DFT results

Crystal & Space group & Functional & Result \\
\hline
GeI$_{3}$Cl & R3m & r2SCAN+rVV10 & conventional cell volume (hexagonal axes, Z = 3) 629.4 Å³ \\
BeSO$_{4}$ (beryllium sulfate) & Pc & PBE & conventional cell volume 147.0 Å³; number of formula units Z 2 \\